{"formula": "BaAg2BiSb", "sg": "#129", "xc": "r2SCAN+rVV10", "reflectance (450 nm) [%]": 47, "reflectance (550 nm) [%]": 41, "reflectance (633 nm) [%]": 36, "reflectance (650 nm) [%]": 35}
{"formula": "KNdTe2", "sg": "#166", "xc": "r2SCAN+rVV10", "remark": "4f levels left out", "computed least direct gap [eV]": 2.26, "computed band gap with spin-orbit coupling [eV]": 1.21, "computed least direct gap with spin-orbit coupling [eV]": 2.06}
{"formula": "Ti12Si17As7", "sg": "#38", "xc": "r²SCAN", "volume [Å³/atom]": 15.1}
{"formula": "C13H12N2O4", "sg": "P21", "xc": "r2SCAN+rVV10", "mean Bader charge (C) [e]": 0.50, "mean Bader charge (H) [e]": 0.07, "mean Bader charge (O) [e]": -1.18, "mean Bader charge (N) [e]": -1.31}
{"formula": "BaCaZnTe3", "sg": "#63", "xc": "r2SCAN+rVV10", "hole mass (along a) [m_e]": 0.35, "hole mass (along b) [m_e]": 0.79, "hole mass (along c) [m_e]": 1.1}
{"formula": "antiperovskite Sc3InN", "case": "uniaxial strain ε = -2.4% along [110]", "xc": "HISS", "remark": "without LO-TO splitting", "highest zone-center phonon [cm-1]": 515}
{"formula": "CsGeTaS5", "sg": "P-1", "xc": "r2SCAN with spin–orbit coupling", "remark": "The undoped crystal's own electrons and holes change the coefficient by 10 μV/K or more up to 10¹⁸ per cm³ at 900 K, and the second set's often at heavier doping and lower temperature too. Those values hang on the gap, and on giving electrons and holes the same relaxation time. r2SCAN usually makes a gap too narrow. HSE06 gives these bands a gap of 1.70 eV", "undoped Seebeck coefficient with scattering by density of states (600 K) [μV/K]": -1016, "undoped Seebeck coefficient with scattering by density of states (900 K) [μV/K]": -714}
{"formula": "rocksalt calcium sulphide", "xc": "r²SCAN", "shear modulus [GPa]": 43, "Young's modulus [GPa]": 105}
{"formula": "KCoAu3(CN)6", "sg": "P312", "xc": "r2SCAN and HSE06", "highest polar longitudinal frequency [cm-1]": 2213}
{"formula": "chalcopyrite BeGeN2", "xc": "GGA-PBEsol", "formation energy [eV/atom]": -0.77}
{"formula": "CaZnGe", "sg": "#194", "case": "(11-20) facet, 4.2 Å thick layer", "xc": "HSE", "computed band gap [eV]": 0.27}
{"formula": "zincblende gallium(III) arsenide", "sg": "#216", "xc": "B3LYP", "computed band gap [eV]": 1.00, "lab value": "band gap 1.43 eV (zincblende)"}
{"formula": "Ba2Ag2Se3", "sg": "#12", "xc": "r2SCAN+rVV10 and r2SCAN", "electron Frohlich coupling": 0.989, "electron polaron binding [meV]": 20, "electron polaron mass [m_e]": 0.26, "hole Frohlich coupling": 1.89, "hole polaron binding [meV]": 39, "hole polaron mass [m_e]": 1.0}
{"formula": "Zr2TiNiPd3As4", "sg": "#6", "xc": "r²SCAN", "nearest neighbours (Ni–As) [Å]": 2.36, "nearest neighbours (Pd–As) [Å]": 2.46, "nearest neighbours (Ti–As) [Å]": 2.64, "nearest neighbours (Zr–As) [Å]": 2.65}
{"formula": "Ba2CN2BrCl", "sg": "#8", "xc": "r²SCAN", "mean electronic relative permittivity": 3.083, "long-wavelength refractive index (mean over directions)": 1.756}
{"formula": "NiAu2Zn2", "sg": "#12", "xc": "r²SCAN", "states at Fermi level with spin-orbit coupling [per eV per atom]": 0.37}